Computed values

DFT (r2SCAN) run on Sr2Zn2O2TeS (P3m1) (remark: signs depend on the cell's orientation) finished: purely electronic Pockels coefficient r33 = -0.96 pm/V, purely electronic Pockels coefficient r51 = -0.51 pm/V, purely electronic Pockels coefficient r13 = -0.40 pm/V, purely electronic Pockels coefficient r22 = -0.37 pm/V
DFT (r2SCAN) run on Ca2In2O5 (Ima2) (remark: signs depend on the cell's orientation) finished: purely electronic Pockels coefficient r33 = -0.37 pm/V, purely electronic Pockels coefficient r51 = 0.56 pm/V, purely electronic Pockels coefficient r13 = 0.55 pm/V, purely electronic Pockels coefficient r42 = 0.07 pm/V, purely electronic Pockels coefficient r23 = 0.07 pm/V
DFT (r2SCAN) run on quartz-type boron orthophosphate (remark: signs depend on the cell's orientation) finished: purely electronic Pockels coefficient r11 = -0.40 pm/V, purely electronic Pockels coefficient r41 = 0.00 pm/V
DFT (r2SCAN) run on Ga2SiSe (I-42d) (remark: signs depend on the cell's orientation) finished: purely electronic Pockels coefficient r63 = 3.47 pm/V, purely electronic Pockels coefficient r41 = 3.34 pm/V
DFT (r2SCAN) run on Zn3WN4 (I-42m) (remark: signs depend on the cell's orientation) finished: purely electronic Pockels coefficient r41 = 2.13 pm/V, purely electronic Pockels coefficient r63 = 2.15 pm/V